## V2Pd2Ga (space group I4/mmm)
PBE, from the Fermi surface results
mean plasma frequency: 4.00 eV